First-principles data

HgGa4P4Se [R3m], +0.75% biaxial strain in the (0001) plane by PBEsol -> E_strain 1.182 meV/atom, half-trace of the in-plane stress tensor (compression negative) 1.161 GPa
Re2NiSn3 [Cmmm] by PBEsol -> cell volume per atom 19.1 Å^3/atom
tetragonal Ti8ON4 [No. 115] by r²SCAN -> cell volume per atom 11.5 Å^3/atom
rhombohedral In6TeO12 [No. 148] by r²SCAN -> me* in the ab plane 0.21 m0, electron effective mass along c 0.23 m0
Rb2K6Au2O [P-31m] by r²SCAN -> intraband plasma frequency 2.00 eV, RMS Fermi velocity 3.97 ×10⁵ m/s, figure of merit ρ0λ 51.6 ×10⁻¹⁶ Ω m², minimum plasma frequency 1.24 eV, maximum plasma energy ħω_p 2.28 eV, figure of merit ρλ along the optimal transport axis 39.7 ×10⁻¹⁶ Ω m²
trigonal Tl3ScB2O6 [No. 164] by r²SCAN -> cell volume per atom 14.9 Å^3/atom
CrBrF6 [P21] by r2SCAN+rVV10 -> ⟨V_Bader⟩(Cr) 7.4 Å3, ⟨V_Bader⟩(Br) 19.5 Å3, ⟨V_Bader⟩(F) 13.9 Å3
rhombohedral ordered In0.6Ga0.4As0.2Sb0.8 [No. 160], +1% biaxial strain parallel to (0001) by r2SCAN+rVV10 -> cell volume per atom 31.4 Å^3/atom